Task: estimate the r²SCAN with HSE06 band edges result for Cd vacancy in Cu2CdSnS4 (space group Pmn21) (in the growth that favours it most) (remark: further charges may be stable).
Answer: formation energy E_f of the defect with charge 0 for a Fermi level at the top of the valence band 2.25 eV and formation energy E_f of the defect with charge -2 for a Fermi level at the top of the valence band 2.60 eV

Q: What does r2SCAN give for YbReN₃ (space group C2/c)?
A: The conduction-band effective mass at 6° from [10−1] is 1.0 m_e, the electron effective mass along the b axis is 2.0 m_e and the conduction-band effective mass at 26° from [101] is 2.4 m_e.

Q: What does r2SCAN give for Pb₄HgF₁₀ (space group R-3m)?
A: The E_f is -2.37 eV/atom.

Task: estimate the r²SCAN+rVV10 shifted to the HSE06 gap result for C₁₆H₁₉NO (space group P-1).
Answer: photon energy hν at the 1 per micron onset of direct absorption 3.63 eV, computed absorption threshold measured from the band-gap energy 0.06 eV, photon energy hν at the 10 per micron onset of direct absorption 3.63 eV, direct absorption coefficient at 589 nm 0.00 per μm and limiting efficiency of a 0.5-micrometre-thick solar cell based on the direct absorption spectrum 0.7 %

Q: What does r2SCAN give for La₂GaN₃(010) (space group C2/c) (outermost layer 2 La, subsurface 2 N)?
A: The energy of filled surface states above the top of the valence band is 0.21 eV, the onset of empty surface states below the bulk CB edge is 0.86 eV and the tensile surface stress τ averaged over in-plane directions is 2.3 N/m.

Task: estimate the r²SCAN+U result for CsTl₂CeCl₆ (space group P2₁/c).
Answer: V_zz at the Cs nucleus -7.36 ×10²¹ V/m², Cs quadrupolar asymmetry parameter η_Q 0.41, unsigned quadrupole coupling constant (QCC) of Cs 0.611 MHz, highest zero-field quadrupole resonance frequency of the Cs nuclei 0.129 MHz, V_zz at the Tl nucleus 3.10 ×10²¹ V/m² and Tl quadrupolar asymmetry parameter η_Q 0.10

Q: What does r²SCAN+U+rVV10 give for CoSeO₃·H₂O (space group P2₁/c)?
A: The rigidity modulus is 23.8 GPa, the elastic modulus (E) is 58.3 GPa, the Poisson ratio is 0.23, the crystallographic density D_x is 3.93 g/cm3, the hydrostatic bulk modulus is 28.2 GPa and the elastic anisotropy index Aᵁ is 1.8.

Q: What does HSEsol give for VRuAuZn (space group F-43m)?
A: The computed energy band gap is 0.00 eV.